{"compound": "Sc3TaO7", "space_group": "C2221", "method": "GGA-PBEsol", "cell volume V [Å³]": 508.6, "number of atoms in the cell": 44}
{"compound": "CaSnSeTe", "space_group": "Pmm2", "method": "HSE", "unit cell volume [Å³]": 121.8, "number of formula units Z": 1, "volume per atom [Å³]": 30.45}
{"compound": "Re3Si", "space_group": "R-3c", "method": "r²SCAN", "volume of the unit cell (hexagonal axes) [Å³]": 353.5, "number of formula units Z": 6, "volume per atom [Å³]": 14.73}
{"compound": "Cu6SnSb", "space_group": "Fm-3m", "method": "GGA-PBEsol", "cell volume V (Z = 4) [Å³]": 448.3}
{"compound": "PbCd3S3Te", "space_group": "R3m", "method": "GGA-PBEsol", "cell volume V (hexagonal axes, Z = 3) [Å³]": 686.4}
{"compound": "Y3LuCu4C4", "space_group": "I-42m", "method": "r²SCAN", "unit cell volume (Z = 2) [Å³]": 372.9, "volume per atom [Å³]": 15.54}
{"compound": "TaW", "space_group": "R3", "method": "PET-MAD-S 1.6 (machine-learned potential)", "cell volume (hexagonal axes, 24 atoms) [Å³]": 412.3, "volume per atom [Å³]": 17.18}
{"compound": "SnPb5Te6", "space_group": "P-31m", "method": "r²SCAN", "cell volume [Å³]": 420.8, "number of atoms in the cell": 12}